Computed values

r²SCAN run on Fe6IrGe (P4/mmm) finished: 4p-projected electron count per Ge site in the occupied bands = 3.4, centre of gravity of the occupied Ge 4p states with respect to the Fermi energy = -4.61 eV
r²SCAN run on orthorhombic La2Rh3 (Fdd2) finished: reflectance trough wavelength = 400 nm, reflectance at the dip = 53 %
r²SCAN run on orthorhombic Ge2Pd2Pt (Cmc2_1) finished: Pd 4d projected DOS at the Fermi level (states/eV per Pd atom) = 0.17, Pt 5d projected DOS at the Fermi level (states/eV per Pt atom) = 0.25, Ge 4s projected DOS at the Fermi level (states/eV per Ge atom) = 0.058, Ge 4p projected DOS at the Fermi level (states/eV per Ge atom) = 0.33
HISS run on ZnCdMnNbO6 (P1), spins alternating (001) planes finished: average volume per atom = 11.1 Å³/atom
r²SCAN run on rhombohedral Ga2Mg2Pt3 (R-3m) finished: real permittivity ε′ at 633 nm = -4.2, absorptive part ε2 of the complex permittivity for 633 nm light = 22
r²SCAN run on monoclinic At4EuO12Pd (C2) finished: ρλ along the worst axis = 329 ×10⁻¹⁶ Ω m², current spin polarisation P = -39 %
r²SCAN run on monoclinic Fe2GePd8 (C2/m) finished: nearest-neighbour bond length d(Fe–Pd) = 2.51 angstrom, nearest-neighbour bond length d(Pd–Ge) = 2.55 angstrom
r2SCAN with HSE06 band edges run on rhombohedral Si5O(PO4)6 (silicon oxide phosphate) (R-3), Si_i center, in the growth limit that most favours this defect finished: formation energy at the VBM for charge state +4 = -2.40 eV, formation energy at the VBM for charge state +2 = -1.48 eV, formation energy at the VBM for charge state +1 = 2.82 eV, formation energy at the VBM for charge state 0 = 6.48 eV, formation energy at the VBM for charge state -1 = 12.47 eV, formation energy at the VBM for charge state -2 = 19.16 eV